Computed values

## trigonal In₂AlP₂Bi (space group P3̄m1)
LDA results
density of states N(E) averaged over approximately EF ± 0.2 eV: 0.362 states/eV per atom

## cubic perovskite potassium niobate
HSE results
computed electronic band gap: 2.85 eV

## orthorhombic In₂CuMg (space group Cmcm)
r²SCAN results
lightness in the CIE L*a*b* color space: 88
CIELAB a*: -1
CIELAB b*: -4
colour coordinate C* (CIELAB): 4

## monoclinic CrTl₃S₃ (space group P2₁/m)
r2SCAN+rVV10 results
magnetic moment: 0.00 μB per atom
experiment: CrTl3S3 (phase not stated): saturation moment per atom 0.327 μB (powder, 3 K)